Computed values

With DFT (PBE), we obtain for LaRhIn5 [P4/mmm] a formation energy per atom of -0.5 eV atom⁻¹.
With r2SCAN+rVV10, we obtain for Tl3(HSeO3)(SeO4)·2H2O [P1] a pressure dependence of the mean index of refraction d⟨n⟩/dP of 46.09 10⁻³ per GPa and a largest Brillouin scattering figure of merit n⁷p²/ρv of 574.7 10⁻⁹ m² s/kg.